{"compound": "CaCuBr3", "space_group": "R-3c, No. 167", "system": "temperature: 300", "method": "PET-OMAD, anharmonic (SCPH) (on a structure that the potential relaxed and DFT didn't)", "lowest static phonon frequency in the supercell at room temperature (SCPH, machine-learned potential) [cm-1]": 18, "static frequency of the softest cell-doubling mode at room temperature (SCPH, machine-learned potential) [cm-1]": 23, "static ω(Γ) of the lowest optical mode, if IR-active, at room temperature (SCPH, MLIP) [cm-1]": 24, "degree of anharmonicity σ at room temperature from SCPH with a machine-learning potential": 0.41, "vibrational contribution to the free energy at room temperature by SCPH with a machine-learned force field (MLFF) [meV per atom]": -67.3, "onset temperature of phonon stability (SCPH, ML potential) [K]": 0.0}
{"compound": "ilmenite-type silver antimonate", "system": "temperature: 300", "method": "PET-MAD, anharmonic (SCPH), on a structure that the potential relaxed and DFT didn't", "lowest static phonon frequency in the supercell at room temperature (SCPH, machine-learned potential) [cm-1]": -10, "static frequency of the softest cell-doubling mode at room temperature (SCPH, machine-learned potential) [cm-1]": -10, "degree of anharmonicity σ at room temperature from SCPH with a machine-learning potential": 0.23, "onset temperature of phonon stability (SCPH, ML potential) [K]": 740}
{"compound": "potassium bismuthide (K3Bi)", "space_group": "P63/mmc, No. 194", "system": "temperature: 300", "method": "PET-OMAD, anharmonic (SCPH) (on a structure that the potential relaxed and DFT didn't)", "lowest static phonon frequency in the supercell at room temperature (SCPH, machine-learned potential) [cm-1]": 10, "static frequency of the softest cell-doubling mode at room temperature (SCPH, machine-learned potential) [cm-1]": 17, "degree of anharmonicity σ at room temperature from SCPH with a machine-learning potential": 0.36, "vibrational contribution to the free energy at room temperature by SCPH with a machine-learned force field (MLFF) [meV per atom]": -89.2, "onset temperature of phonon stability (SCPH, ML potential) [K]": 0.0}
{"compound": "CsAgI2", "space_group": "I-4m2", "system": "temperature: 300", "method": "PET-OMAD, anharmonic (SCPH) (on a structure that the potential relaxed and DFT didn't)", "lowest static phonon frequency in the supercell at room temperature (SCPH, machine-learned potential) [cm-1]": 15, "static frequency of the softest cell-doubling mode at room temperature (SCPH, machine-learned potential) [cm-1]": 21, "static ω(Γ) of the lowest optical mode, if IR-active, at room temperature (SCPH, MLIP) [cm-1]": 35, "degree of anharmonicity σ at room temperature from SCPH with a machine-learning potential": 0.44, "vibrational contribution to the free energy at room temperature by SCPH with a machine-learned force field (MLFF) [meV per atom]": -103.7, "onset temperature of phonon stability (SCPH, ML potential) [K]": 0.0}
{"compound": "PbCdF4", "space_group": "P4/mmm", "system": "temperature: 300", "method": "PET-OMAD, anharmonic (SCPH) (on a structure that the potential relaxed and DFT didn't)", "lowest static phonon frequency in the supercell at room temperature (SCPH, machine-learned potential) [cm-1]": -79, "static frequency of the softest cell-doubling mode at room temperature (SCPH, machine-learned potential) [cm-1]": -79, "static ω(Γ) of the lowest optical mode, if IR-active, at room temperature (SCPH, MLIP) [cm-1]": 76, "degree of anharmonicity σ at room temperature from SCPH with a machine-learning potential": 0.45}
{"compound": "BaSn4Te5", "space_group": "I4/m, No. 87", "system": "temperature: 300", "method": "PET-OMAD, anharmonic (SCPH) (on a structure that the potential relaxed and DFT didn't)", "lowest static phonon frequency in the supercell at room temperature (SCPH, machine-learned potential) [cm-1]": 16, "static frequency of the softest cell-doubling mode at room temperature (SCPH, machine-learned potential) [cm-1]": 20, "static ω(Γ) of the lowest optical mode, if IR-active, at room temperature (SCPH, MLIP) [cm-1]": 20, "degree of anharmonicity σ at room temperature from SCPH with a machine-learning potential": 0.37, "vibrational contribution to the free energy at room temperature by SCPH with a machine-learned force field (MLFF) [meV per atom]": -84.6, "onset temperature of phonon stability (SCPH, ML potential) [K]": 100}
{"compound": "NaAg2YCl6", "space_group": "R-3, No. 148", "system": "temperature: 300", "method": "PET-OMAD, anharmonic (SCPH) (on a structure that the potential relaxed and DFT didn't)", "lowest static phonon frequency in the supercell at room temperature (SCPH, machine-learned potential) [cm-1]": 16, "static frequency of the softest cell-doubling mode at room temperature (SCPH, machine-learned potential) [cm-1]": 18, "degree of anharmonicity σ at room temperature from SCPH with a machine-learning potential": 0.43, "vibrational contribution to the free energy at room temperature by SCPH with a machine-learned force field (MLFF) [meV per atom]": -52.9, "onset temperature of phonon stability (SCPH, ML potential) [K]": 0.0}
{"compound": "zinc germanium nitride (ZnGeN2)", "space_group": "Pna21, No. 33", "system": "temperature: 300", "method": "PET-MAD, anharmonic (SCPH), on a structure that the potential relaxed and DFT didn't", "lowest static phonon frequency in the supercell at room temperature (SCPH, machine-learned potential) [cm-1]": 95, "static frequency of the softest cell-doubling mode at room temperature (SCPH, machine-learned potential) [cm-1]": 95, "degree of anharmonicity at room temperature with zero-point vibrations included (SCPH, ML potential)": 0.19, "vibrational contribution to the free energy at room temperature by SCPH with a machine-learned force field (MLFF) [meV per atom]": 54.1, "onset temperature of phonon stability (SCPH, ML potential) [K]": 0.0, "lattice anharmonicity σ at room temperature (SCPH with a machine-learned force field, zero-point effects omitted)": 0.16}